Simulation summary

formula; symmetry; system; functional; remark; result
Ca2AuGa; Amm2; -; r2SCAN; -; "interband ε2 (0.5 eV) 37; interband ε2 (0.75 eV) 38; interband ε2 (1 eV) 24; interband ε2 (1.25 eV) 17; interband ε2 (1.5 eV) 12; interband ε2 (2 eV) 9.0"
ZnGa5Sn; P4/mmm; -; r2SCAN; -; "width of hyperbolic range 0.00 eV; mean interband ε2 from 800 to 2500 nm 100"
CrPd8Pt2; C2/m; -; r2SCAN; -; "magnetisation 0.11 T; spin polarisation at Fermi level 52 %"
LiCO2; P2_1/c; Si on the C site, 6.25% Si doping; HSE06; doubtful: the cell isn't fully relaxed; "calculated widest gap near the Fermi level 5.276 eV; calculated gap between filled and empty levels 5.276 eV"
NaPb2BiCl8; P2/m; -; r2SCAN+rVV10 shifted to the HSE06 gap; -; "onset of direct absorption at 1 per μm 4.26 eV; calculated onset above band gap 0.42 eV; onset of direct absorption at 10 per μm 4.33 eV; direct absorption at 589 nm 0.00 per μm; efficiency of an ideal solar cell 0.5 μm thick by direct absorption 0.0 %"
Fe2Pd4CuPt; Cmmm; at p = 12 GPa; MACE-MPA-0 (machine-learned potential); -; volume 14 Å³/atom
Nb3Ni2Si3; Cmcm; -; r2SCAN; -; magnetic moment 0.0 μB/atom
ScCo3B2; P6/mmm; -; r2SCAN; -; "nearest neighbours (Co–B) 2.03 Å; nearest neighbours (Sc–B) 2.84 Å"